HISS run on OsFrF6 [No. 148] finished: elastic constant C44 = 3.02 GPa, largest spin moment on one atom = 1.780 μB, Poisson's ratio (Hill average) = 0.177, longitudinal speed of sound in a polycrystal = 1.529 km/s, transverse speed of sound in a polycrystal = 0.958 km/s, elastic Debye temperature = 115.1 K
MACE-MPA-0 (machine-learned potential) run on Ag4S3 [No. 141] finished: elastic constant C44 = 3.82 GPa, Poisson's ratio (Hill average) = 0.439, longitudinal speed of sound in a polycrystal = 3.361 km/s, transverse speed of sound in a polycrystal = 1.108 km/s, elastic Debye temperature = 128.2 K